[PET-OMat-S (machine-learned potential)] MgZn3Te4 [Amm2]: cell volume = 518.6 Å³, number of formula units Z = 2
[PBEsol] Nb2CGa MAX phase [P63/mmc]: cell volume = 113.4 Å³, number of formula units Z = 2
[r2SCAN+U] FeAl2O4 [Imma]: cell volume = 269.4 Å³, number of atoms in the cell = 28, volume per atom = 9.620 Å³
[PET-OMAD-S (machine-learned potential)] Cs2MgSbI [Cc]: cell volume (Z = 4) = 911.3 Å³
[PBE] PtIr3GeSi3 [Pm]: cell volume = 120.6 Å³, number of formula units Z = 1
[r²SCAN] ordered Hg0.2Cd0.8Te [I-4]: cell volume = 706.0 Å³, number of atoms in the cell = 20
[HSE06] InScAl2N4 [I-4m2]: cell volume = 163.4 Å³, number of atoms in the cell = 16
[r²SCAN] HgMg2S2Se [Cm]: cell volume (12 atoms) = 298.0 Å³
[PET-OMAD-S (machine-learned potential)] Ti3AlB [Pm-3m]: cell volume = 75.98 Å³, number of atoms in the cell = 5, volume per atom = 15.20 Å³
[PBEsol] TiMoN2 [P63/mmc]: cell volume (8 atoms) = 76.95 Å³, volume per atom = 9.619 Å³
[SevenNet-0 (machine-learned potential)] WPdNi4 [F-43m]: cell volume (Z = 4) = 288.7 Å³
[r²SCAN] PdCu2 [P-3m1]: cell volume = 38.37 Å³, number of atoms in the cell = 3, volume per atom = 12.79 Å³